First-principles data

formula & symmetry & theory & result \\
\hline
zirconium germanate & Cmmm & DFT-PBEsol & cell volume V (Z = 2) 133.6 Å³ \\
LiBiO$_{2}$ & P2$_{1}$/m & rev-vdW-DF2 & volume of the unit cell 117.7 Å³; number of formula units Z 2 \\